Within HSEsol, ferroelectric lithium niobate is found to have a volume of the conventional unit cell (hexagonal axes, 30 atoms) of 308.4 Å³ and a volume per atom of 10.28 Å³.
AsBi3Rh4Ti4 (P-43m) was studied in GGA-PBEsol, where its conventional cell volume equals 228.1 Å³ and its number of atoms in the cell equals 12.
AlAuCuGa (F-43m) was studied in HSE, where its unit cell volume equals 246.1 Å³ and its number of formula units Z equals 4.
Cu2LaNi (R-3m) was studied in SevenNet-0 (machine-learned potential), where its volume of the conventional unit cell (hexagonal axes) equals 217.8 Å³ and its number of atoms in the cell equals 12.
Within HSE, HgS3Zn2 (Imm2) is found to have a unit cell volume (Z = 2) of 260.9 Å³.
platinum silicide (P2_13) was studied in WC, where its cell volume equals 118.7 Å³ and its number of atoms in the cell equals 8.
Within HSE, MgNi2Sb (Fm-3m) is found to have a cell volume of 227.5 Å³ and a number of formula units Z of 4.
Within r²SCAN, Sc2Sn5 (Pmmn) is found to have a volume of the conventional unit cell (Z = 2) of 338.5 Å³ and a volume per atom of 24.18 Å³.
Within vdW-DF3-opt1, CsNaO4Os (I-4) is found to have a conventional cell volume (14 atoms) of 313.9 Å³.
Within r2SCAN+rVV10, La6BiP2Te3 (C2/m) is found to have a cell volume of 769.4 Å³ and a number of atoms in the cell of 24.
Hf3Ni2Ru2Si4 (Imm2) was studied in r²SCAN, where its volume of the unit cell equals 323.2 Å³ and its number of atoms in the cell equals 22.
Within r²SCAN, As4CdSi2Zn (I-4) is found to have a unit cell volume of 362.7 Å³ and a number of atoms in the cell of 16.